We ran PBE0+SOC on Sr4N2HI in R-3m and found that its conventional cell volume (hexagonal axes, Z = 3) is 559.2 Å³.
We ran r²SCAN+U on the silver iron neptunium oxide Ag2FeNpO6 in C2/m, No. 12 and found that its unit cell volume is 246.2 Å³ and its number of formula units Z is 2.
When SnGeO2 in P4/nmm, No. 129 is calculated with rev-vdW-DF2, the cell volume is 128.3 Å³ and the number of formula units Z is 2.
When ordered ScAs0.5Sb0.5 in P4/mmm, No. 123 is calculated with SevenNet-l3i5 (machine-learned potential), the cell volume (4 atoms) is 92.56 Å³.
We ran PBEsol on the niobium platinum germanide NbPtGe in P-6m2, No. 187 and found that its cell volume is 47.09 Å³ and its number of atoms in the cell is 3.
We ran SevenNet-0 (machine-learned potential) on the Mn-Fe compound MnFe6 in C2/m, No. 12 and found that its unit-cell volume (14 atoms) is 156.6 Å³.
When BiAlSiS4 in Ccce, No. 68 is calculated with r2SCAN, the unit cell volume is 1518 Å³, the number of atoms in the cell is 56 and the volume per atom is 27.10 Å³.
When the lead titanium oxide Pb5Ti5O14 in P1, No. 1 is calculated with r²SCAN+U, the volume of the unit cell (24 atoms) is 336.0 Å³ and the volume per atom is 14.00 Å³.
We ran MS1 on ordered NbW0.5Mo0.5 in Fm-3m, No. 225 and found that its cell volume V (16 atoms) is 265.2 Å³.
We ran PBE on the lanthanum bismuth sulfide LaBiS3 in Pnma, No. 62 and found that its unit cell volume (Z = 4) is 510.0 Å³.
We ran HSE06 on the sodium zinc arsenide NaZnAs in P-6m2, No. 187 and found that its volume of the conventional unit cell (Z = 1) is 69.00 Å³ and its volume per atom is 23.00 Å³.
When SeAs2O6F2 in P-3, No. 147 is calculated with HSE06+D3, the unit cell volume is 158.9 Å³ and the number of atoms in the cell is 11.